- Np2YRb3Te6 (space group C2/m, No. 12): r²SCAN+rVV10 electron m* (∥ b) 0.47 mₑ, electron mass parallel to the a-axis 0.56 mₑ, me* (⊥ ab) 0.78 mₑ
- NaLiCe2Br8 (space group P2/m): r²SCAN+U electron m* (∥ b) 9.7 mₑ
- Be2GeCl6 (space group C2/c): r2SCAN meta-GGA me* (10° from a*) 0.78 mₑ, electron m* (∥ b) 1.3 mₑ, electron m* at 10° relative to the c axis 9.0 mₑ
- TlRbS4 (space group P1, No. 1): r²SCAN+rVV10 electron effective mass me* at 27° to [110] 0.63 mₑ, electron effective mass me* at 20° to [101] 0.77 mₑ, electron effective mass me* at 3° to [1−1−1] 1.5 mₑ
- VF5 (space group P2_12_12_1, No. 19): r²SCAN+rVV10 electron mass parallel to the a-axis 6.5 mₑ, electron effective mass me* along the c direction 36 mₑ
- β-CrPO4: r²SCAN+U electron effective mass me* along the c direction 2.2 mₑ, electron m* (∥ b) 3.4 mₑ, electron mass parallel to the a-axis 3.5 mₑ
- NbRb2I4Cl2 (space group C2/m, No. 12): r²SCAN+rVV10 electron effective mass me* at 5° to [10−1] 2.5 mₑ, me* at 30° from the ab-plane normal 4.2 mₑ, electron m* (∥ b) 7.0 mₑ
- C22H32N2O11 (space group P1, No. 1): r²SCAN+rVV10 electron effective mass me* at 15° to [1−10] 4.8 mₑ, electron effective mass me* at 23° to [110] 7.0 mₑ, me* at 18° from the ab-plane normal 12 mₑ
- TiCoRbS3 (space group P2_1/m, No. 11): r2SCAN meta-GGA electron m* (∥ b) 0.56 mₑ, electron effective mass me* at 11° to [101] 1.8 mₑ, electron effective mass me* at 6° to [10−1] 9.4 mₑ
- Cu2(AsO4)Cl (space group P21/m): r2SCAN meta-GGA electron m* (∥ b) 9.7 mₑ, electron effective mass me* at 3° to [101] 12 mₑ, electron effective mass me* at 8° to [10−1] 15 mₑ
- LuF3 (space group P-3m1, No. 164): r2SCAN meta-GGA electron effective mass in the ab plane 0.52 mₑ, electron effective mass me* along the c direction 0.55 mₑ
- Al2YBa3O8 (space group P2/c, No. 13): r2SCAN meta-GGA electron effective mass me* at 10° to [101] 1.2 mₑ, electron m* (∥ b) 7.5 mₑ, effective mass mn* for electrons 24° away from the a axis 9.7 mₑ
- RbCaBi (space group P4/nmm): r²SCAN+rVV10 electron effective mass in the ab plane 0.18 mₑ, electron effective mass me* along the c direction 0.24 mₑ
- SnBr2 (space group P63/m): r²SCAN+rVV10 electron effective mass in the ab plane 1.0 mₑ, electron effective mass me* along the c direction 0.39 mₑ
- CsLi2TeI (space group I4mm): r²SCAN+rVV10 electron effective mass in the ab plane 0.42 mₑ, electron effective mass me* along the c direction 0.51 mₑ
- CaNaBr2Cl (space group Cmcm, No. 63): r²SCAN+rVV10 electron mass parallel to the a-axis 0.42 mₑ, electron m* (∥ b) 1.1 mₑ, electron effective mass me* along the c direction 1.9 mₑ